Computed values

We ran r²SCAN+U on GaVO4 (Cmcm) and found that its ρ is 4.46 g/cc and its energy relative to competing phases is -14 meV atom⁻¹.

We ran DFT (r2SCAN) on Ga2AlB3 (P-3) and found that its ρ is 4.51 g/cc, its energy relative to competing phases is 171 meV atom⁻¹, its cohesive energy Ec is 4.51 eV/atom and its total density of states (TDOS) at EF is 0.21 per eV per atom.

When Sn₄AuCu₃La₂ (#115) is calculated with DFT (r2SCAN), the ρ is 8.54 g/cc.

When Zn₂AgI₅ (#1) (pressurized to 3 GPa) is calculated with DFT (r2SCAN), the ρ is 5.700 g/cc, the mean distance to the closest neighbouring atom is 2.590 Å, the smallest first-neighbour distance of iodine is 2.527 Å, the maximum first-shell I–neighbour separation r_max is 3.478 Å and the ΔV/V is -17.18 %.

We ran r²SCAN+rVV10 on InCa₂Sb₁₃ (#225) and found that its ρ is 6.23 g/cc, its energy relative to competing phases is 160 meV atom⁻¹, its cohesive energy Ec is 2.86 eV/atom and its total density of states (TDOS) at EF is 0.51 per eV per atom.

When Ni₃MgO₆ (#12) is calculated with DFT (r2SCAN), the ρ is 4.86 g/cc, the cohesive energy Ec is 4.66 eV/atom and the total density of states (TDOS) at EF is 0.414 per eV per atom.

We ran r²SCAN+U on Mn₃Co₃Mg₈O₁₆ (#12) and found that its ρ is 4.38 g/cc and its energy relative to competing phases is 23 meV atom⁻¹.

When a-Zn₀.₅₂In₀.₃₃Si₀.₁₅Ox is calculated with r²SCAN+rVV10 (remark: a learned potential made the glass), the mass density is 5.57 g/cc.

We ran DFT (r2SCAN) on Ba2CuTe3 (P21/c) and found that its ρ is 5.51 g/cc, its energy relative to competing phases is 23 meV atom⁻¹, its cohesive energy Ec is 3.88 eV/atom and its total density of states (TDOS) at EF is 0.18 per eV per atom.

We ran DFT (r2SCAN) on Rh₂Sb (#62) and found that its ρ is 11.26 g/cc, its energy relative to competing phases is 6 meV atom⁻¹, its cohesive energy Ec is 4.82 eV/atom and its total density of states (TDOS) at EF is 0.61 per eV per atom.

When Cu₃BaPSe₅ (#194) is calculated with DFT (r2SCAN), the ρ is 5.01 g/cc, the energy relative to competing phases is 294 meV atom⁻¹, the cohesive energy Ec is 3.38 eV/atom and the total density of states (TDOS) at EF is 0.65 per eV per atom.

When CdHg2Se3 (Cmc21) is calculated with DFT (r2SCAN), the ρ is 7.077 g/cc, the mean distance to the closest neighbouring atom is 2.662 Å, the lattice parameter a is 13.07 Å, the b is 7.551 Å, the unit-cell edge length c is 7.135 Å and the average distance from Se to its 4 nearest neighbors is 2.671 Å.

When Ag₂Te₃ (#166) is calculated with DFT (r2SCAN), the ρ is 7.68 g/cc, the energy relative to competing phases is 81 meV atom⁻¹, the cohesive energy Ec is 2.49 eV/atom and the total density of states (TDOS) at EF is 0.54 per eV per atom.

When C54 titanium digermanide is calculated with DFT (r2SCAN), the ρ is 6.75 g/cc, the energy relative to competing phases is 48 meV atom⁻¹, the cohesive energy Ec is 4.53 eV/atom and the total density of states (TDOS) at EF is 0.33 per eV per atom. Experiment gives it a density of 6.69 g/cm³ (TiSi2 type, X-ray).

We ran DFT (r2SCAN) on Ag₃Sc₂Ge₃ (#59) and found that its ρ is 7.16 g/cc, its energy relative to competing phases is 109 meV atom⁻¹, its cohesive energy Ec is 3.88 eV/atom and its total density of states (TDOS) at EF is 0.45 per eV per atom.

We ran r²SCAN+rVV10 on amorphous silicon lanthanum calcium oxynitride (Si₀.₆₃La₀.₂Ca₀.₁₇O₀.₆₁₁N₀.₇₄₆) (remark: a learned potential made the glass) and found that its mass density is 3.799 g/cc, its modulus of elasticity is 115.253 GPa, its cation coordination number (mean) is 4.961, its bond length averaged over all bonds is 2.121 Å and its ΔEf is -2.154 eV/atom.

When CaMn2P2 (P-3m1) is calculated with DFT (PBEsol), the ρ is 4.367 g/cc, the mean distance to the closest neighbouring atom is 2.358 Å, the lattice parameter a is 3.728 Å, the unit-cell edge length c is 6.695 Å and the average distance from the P site to its 4 nearest neighbors is 2.250 Å.

We ran r²SCAN+rVV10 on hexagonal vanadium diboride and found that its ρ is 5.20 g/cc, its energy relative to competing phases is -62 meV atom⁻¹, its cohesive energy Ec is 6.63 eV/atom and its total density of states (TDOS) at EF is 0.39 per eV per atom. In the lab, it shows a density of 5.1 g/cm³ (hexagonal, X-ray) and a cohesive energy of 6.334 eV per atom (derived from the formation enthalpy).

When YNi3ZnB (P6/mmm) is calculated with DFT (r2SCAN), the ρ is 7.43 g/cc, the energy relative to competing phases is -57 meV atom⁻¹, the cohesive energy Ec is 4.82 eV/atom and the total density of states (TDOS) at EF is 0.37 per eV per atom.

We ran r²SCAN+rVV10 on amorphous Hf28La26Si23Ta23 oxide (remark: a learned potential made the glass) and found that its mass density is 6.675 g/cc, its modulus of elasticity is 95.186 GPa, its cation coordination number (mean) is 5.853, its bond length averaged over all bonds is 2.123 Å and its ΔEf is -3.425 eV/atom.

When thallous selenide (#164) is calculated with r²SCAN+rVV10, the ρ is 8.57 g/cc, the energy relative to competing phases is 15 meV atom⁻¹, the cohesive energy Ec is 2.88 eV/atom and the total density of states (TDOS) at EF is 0.03 per eV per atom. In experiments on Tl2Se (phase not stated), the density is 9.05 g/cm³ (298 K) and the cohesive energy is 2.37 eV per atom (heats of formation).

When Zr₂HfC (#166) is calculated with DFT (r2SCAN), the ρ is 8.36 g/cc, the energy relative to competing phases is 41 meV atom⁻¹, the cohesive energy Ec is 6.87 eV/atom and the total density of states (TDOS) at EF is 0.48 per eV per atom.

We ran a learned potential on amorphous Si73Al20Ta7 oxide and found that its mass density is 2.606 g/cc, its number density (ρN) is 66.289 atoms/nm³ and its mean coordination number (CN) of cations is 4.072.

When Zn₄IrNi₃ (#123) is calculated with DFT (r2SCAN), the ρ is 10.82 g/cc, the energy relative to competing phases is 14 meV atom⁻¹, the cohesive energy Ec is 3.61 eV/atom and the total density of states (TDOS) at EF is 0.41 per eV per atom.